Computed values

LaCu<sub>3</sub>Zn (I4mm) by r²SCAN => ε″ (interband, 3 eV) 9.8, ε″ (interband, 5 eV) 6.3
CaIr<sub>2</sub>Si<sub>2</sub> (Pnma) by r²SCAN => bulk modulus 148 GPa
(01-12) Li<sub>12</sub>Al<sub>13</sub>O<sub>26</sub> surface (R-3) by r²SCAN => E<sub>surf</sub> 1.39 J/m2
Ti4W4C5 (R3m), Zr substituting for Ti (3-fold site), 1 in 8 by r²SCAN => substitution energy E<sub>sub</sub> 0.37 eV
Y2Ni4Ga3 (Cmce) by r²SCAN => unscreened Drude plasma energy 3.42 eV, lowest unscreened intraband plasma energy over electric-field directions 3.16 eV, lowest plasmon energy 14.66 eV, localised surface plasmon Q factor (−ε<sub>1</sub>/ε<sub>2</sub>) for 633 nm light 0.23, solar absorptivity of the opaque material 39 %, visible light transmission (VLT) through a 10 nm film 27 %
PtC<sub>10</sub>N<sub>2</sub>H<sub>8</sub>Cl<sub>4</sub> (P-1) by r²SCAN+rVV10 => elastic constant C<sub>45</sub> -1.1 GPa, elastic constant C<sub>46</sub> -2.6 GPa, elastic constant C<sub>56</sub> 2.6 GPa
Tl<sub>3</sub>AcAs<sub>2</sub>O<sub>6</sub> (P-3m1) by r²SCAN shifted to the HSE06 gap + spin-orbit coupling => n(0) 2.18, optical permittivity ε<sub>opt</sub> 4.74, optical constant n at 589 nm 2.28, optical birefringence (λ → ∞) 0.065, Δn at 589 nm 0.108, reciprocal dispersive power 14
Sc2Zn (I4/mmm) by r²SCAN with the coupling to phonons => linear specific heat coefficient γ<sub>el</sub> (r2SCAN, incl. any SOC correction) 10.02 mJ/(mol K²)
C<sub>17</sub>H<sub>11</sub>NO (Pc) by r²SCAN+rVV10 => N 2p electron count per atom (filled states) 3.5, VBM-referenced center of mass of the occupied N 2p partial DOS -3.84 eV
ScCu<sub>6</sub>Ga<sub>4</sub> (P-6m2) by r²SCAN => Ga 4p electron count per atom (filled states) 2.7, normalized first moment of the occupied Ga 4p projected density of states about E<sub>F</sub> -3.48 eV
Rb2ThF6 (P-62m, hexagonal), V_Rb by r²SCAN with HSE06 band edges (remark: further charges may be stable) => (-/0) level relative to the valence band maximum 2.41 eV, (-/0) level's depth below the conduction band minimum 6.31 eV
Cs2MgGeCl6 (Fm-3m, cubic) by r²SCAN => lowest zone-centre optic mode frequency (negative when imaginary) 54.24 cm⁻¹
Pb3SbBr3 (P21/m) by r²SCAN+rVV10 => cell volume per atom 34.9 Å3/atom
NbRu2Al (Fm-3m) by r²SCAN+rVV10 => electronic DOS in a window of about ±0.4 eV centered on the Fermi energy 0.075 states/eV per atom
K<sub>2</sub>MnF<sub>6</sub> (P6<sub>3</sub>mc) by r²SCAN+U => phonon free energy at 50 K 50 meV/atom, phonon free energy at 100 K 47 meV/atom, phonon free energy at 200 K 32 meV/atom, phonon free energy at 298 K 8 meV/atom, phonon free energy at 600 K -105 meV/atom, phonon free energy at 1000 K -312 meV/atom
YFe<sub>2</sub>Al<sub>2</sub>B (P4/mmm) by r²SCAN => bulk modulus 108 GPa
LiAgCu (P3m1) by r²SCAN => phonon contribution to the basal-plane electrical resistivity at room temperature 5.668 μΩ·cm, phonon-limited resistivity along the c axis at room temperature 15.47 μΩ·cm, electron-phonon coupling constant λ 0.378, electron MFP at room temperature 12.64 nm
(001) inverse trirutile Cr<sub>2</sub>WO<sub>6</sub> surface (P4<sub>2</sub>/mnm), CrO<sub>2</sub>-terminated, with WO<sub>2</sub> beneath, from the bulk band edges by HSE06 => E<sub>vac</sub> − E<sub>VBM</sub> 5.39 eV
AgTe (Pnma) by HSE06+D3 => calculated minimum direct band gap 0.95 eV [expt.: band gap = 0.73 eV (orthorhombic)]
Ti<sub>2</sub>MnFeIr<sub>2</sub>Al<sub>2</sub> (P-4m2) by r²SCAN+rVV10 => net magnetic moment μ 0.51 μ_B/atom
Sr<sub>4</sub>Zn<sub>2</sub>SbAsBi<sub>2</sub> (Cm) by r²SCAN => cell volume per atom 32.5 Å3/atom
Ho<sub>2</sub>CuGe<sub>4</sub>O<sub>12</sub> (P-1) by r²SCAN => u<sub>rms</sub>(Ge) along a at 298 K 0.076 Å, rms displacement u<sub>rms</sub> of Ge along [010] at T = 298 K 0.076 Å, root mean square atomic displacement (Ge, ∥ c, 298 K) 0.077 Å, u<sub>rms</sub>(O) along a at 298 K 0.104 Å, rms displacement u<sub>rms</sub> of O along [010] at T = 298 K 0.105 Å, root mean square atomic displacement (O, ∥ c, 298 K) 0.099 Å
MnPd<sub>6</sub>Sn (P4/mmm) by r²SCAN => absorption cross section per particle volume (C<sub>abs</sub>/V) for a small sphere immersed in water, 400 to 700 nm 14 μm²/μm³, absorption cross section per particle volume (C<sub>abs</sub>/V) for a small sphere immersed in water, 700 to 1350 nm 4.9 μm²/μm³
PrZn<sub>3</sub>P<sub>3</sub> (P6<sub>3</sub>/mmc) by r²SCAN => ⟨V<sub>Bader</sub>⟩(Pr) 19.7 Å3, ⟨V<sub>Bader</sub>⟩(Zn) 14.7 Å3, ⟨V<sub>Bader</sub>⟩(P) 26.0 Å3